Simulation summary

Within PBEsol, Ca3BiPO8 [R3m, rhombohedral] is found to have a unit-cell volume (hexagonal axes) of 530.7 Å³ and a number of atoms in the cell of 39.
Within r2SCAN, Y2ScAlN4 [P4mm, tetragonal] is found to have a unit-cell volume of 101.1 Å³ and a number of formula units Z of 1.
ReSTe [F-43m, cubic] was studied in r2SCAN, where its unit-cell volume (Z = 16) equals 1041 Å³.
fergusonite LuNbO4 was studied in PBEsol, where its unit-cell volume (24 atoms) equals 280.7 Å³ and its volume per atom equals 11.70 Å³.
Within PET-OMat-S (machine-learned potential), VMo4 [R-3m, rhombohedral] is found to have a unit-cell volume (hexagonal axes) of 229.3 Å³ and a number of atoms in the cell of 15.
Within PET-OMAD-S (machine-learned potential), Ca2Ir4ZnGa3 [P-4m2] is found to have a unit-cell volume of 177.5 Å³ and a number of atoms in the cell of 10.
Within HSE06, Ta2NbRu6Pt3 [C2/m, monoclinic] is found to have a unit-cell volume (Z = 2) of 349.3 Å³ and a volume per atom of 14.56 Å³.
NaCoAs [P4/nmm] was studied in r2SCAN, where its unit-cell volume (Z = 2) equals 104.6 Å³.
Sr2RuSnO6 [I4/m, tetragonal] was studied in PBE (remark: not the ground state), where its unit-cell volume equals 263.1 Å³, its number of atoms in the cell equals 20 and its volume per atom equals 13.16 Å³.
Within r2SCAN, Cs2NbVO6 [P21, monoclinic] is found to have a unit-cell volume of 388.0 Å³ and a number of formula units Z of 2.
NaSn2P2 [R-3m, rhombohedral] was studied in r2SCAN, where its unit-cell volume (hexagonal axes, Z = 3) equals 360.9 Å³.
HfSi5C6 [P3m1, trigonal] was studied in PET-OMat-S (machine-learned potential), where its unit-cell volume (12 atoms) equals 136.7 Å³.
TaRu2 [P6422, hexagonal] was studied in PET-MAD-S 1.6 (machine-learned potential), where its unit-cell volume equals 138.2 Å³, its number of atoms in the cell equals 9 and its volume per atom equals 15.36 Å³.
CaSnTe2 [P4/mmm, tetragonal] was studied in r²SCAN+rVV10, where its unit-cell volume (Z = 1) equals 128.5 Å³ and its volume per atom equals 32.12 Å³.
Within r2SCAN, YNiZn4 [P63/mmc, hexagonal] is found to have a unit-cell volume of 188.6 Å³ and a number of atoms in the cell of 12.
Within PBEsol, Cd3ZnS4 [I-42m, tetragonal] is found to have a unit-cell volume of 371.0 Å³ and a number of formula units Z of 2.
W2Fe6SiGe3 [I4mm, tetragonal] was studied in r2SCAN, where its unit-cell volume equals 281.6 Å³, its number of atoms in the cell equals 24 and its volume per atom equals 11.73 Å³.
Within r2SCAN, Hf4Fe2In5 [Pbam] is found to have a unit-cell volume (Z = 2) of 436.5 Å³ and a volume per atom of 19.84 Å³.
Within PET-MAD-S 1.6+D3(BJ) (machine-learned potential), InB2AlP4 [Amm2, orthorhombic] is found to have a unit-cell volume of 529.5 Å³ and a number of formula units Z of 4.
MgCrN2 [P63/mmc, hexagonal] was studied in r²SCAN-L, where its unit-cell volume equals 68.59 Å³ and its number of formula units Z equals 2.
CaSb [P63/mmc, hexagonal] was studied in r²SCAN+D4, where its unit-cell volume equals 128.7 Å³ and its number of formula units Z equals 2.
Within PBEsol, SiGe5N8 [Pm] is found to have a unit-cell volume of 171.5 Å³ and a number of formula units Z of 1.
La2AlSe5 [P21/c] was studied in r²SCAN+rVV10, where its unit-cell volume equals 794.6 Å³ and its number of atoms in the cell equals 32.
Within r²SCAN+rVV10, Ca4PI5 [C2/m, monoclinic] is found to have a unit-cell volume of 701.6 Å³ and a number of atoms in the cell of 20.
rock-salt SrSe [Fm-3m] was studied in PBEsol, where its unit-cell volume (8 atoms) equals 238.9 Å³.
Sr2Ni2Zn [P-3m1] was studied in r²SCAN+rVV10, where its unit-cell volume (Z = 1) equals 130.3 Å³.
AlVRe2 [F-43m, cubic] was studied in PBEsol, where its unit-cell volume equals 223.5 Å³ and its number of formula units Z equals 4.
Within PBEsol, Al2PAs [R3m] is found to have a unit-cell volume (hexagonal axes) of 259.9 Å³ and a number of atoms in the cell of 12.
Al3Te4 [C2/m] was studied in PET-OMat-S (machine-learned potential), where its unit-cell volume equals 380.4 Å³ and its number of atoms in the cell equals 14.
BaSnWO6 [P312, trigonal] was studied in MS-PBEl, where its unit-cell volume (9 atoms) equals 146.2 Å³ and its volume per atom equals 16.25 Å³.
Within PBEsol, Hg3In [Pm-3m, cubic] is found to have a unit-cell volume (Z = 1) of 95.80 Å³ and a volume per atom of 23.95 Å³.
Within r2SCAN, cristobalite-type BPO4 [I-4, tetragonal] is found to have a unit-cell volume of 126.3 Å³ and a number of atoms in the cell of 12.